Simulation summary

When ScYTeO6 in P-31c (300 K) is calculated with DFT-r2SCAN, the median free path (heat carriers) is 55 nm, the median speed (heat carriers) is 3.3 km/s and the median lifetime (heat carriers) is 14 ps.